We ran r2SCAN+U on CuSc2B4O10 [No. 14] and found that its Neel temperature is 1.0 K, its mean field temperature is 1.7 K, its Curie Weiss temperature is 0.82 K, its magnon bandwidth is 1.6 meV, its fastest magnon speed is 0.28 km/s and its slowest magnon speed is 0.12 km/s. We ran r2SCAN on Y3IrGa5 [No. 189] and found that its interband ε2 (0.5 eV) is 47, its interband ε2 (0.75 eV) is 25, its interband ε2 (1 eV) is 23, its interband ε2 (1.25 eV) is 22, its interband ε2 (1.5 eV) is 16 and its interband ε2 (2 eV) is 20. We ran PBE0 on the N–Zr complex (N_O–Zr_La) in hexagonal La2O3 [No. 164] (remark: the host may rearrange around N_O–Zr_La(+6); N_O–Zr_La(+6) may not be converged; the host may rearrange around N_O–Zr_La(+5); N_O–Zr_La(+5) may not be converged) and found that its transition level above valence band (+6/+5) is 1.49 eV. We ran r2SCAN on Sc4MgPdGa2 [No. 166] and found that its absorption of a small sphere in water (400 to 700 nm) is 18 μm²/μm³ and its absorption of a small sphere in water (700 to 1350 nm) is 5.5 μm²/μm³.